Pd2AuBi2 in P4/mbm was studied in r2SCAN meta-GGA, where its product of resistivity and electron mean free path along the least favourable axis equals 20.7 ×10⁻¹⁶ Ω m².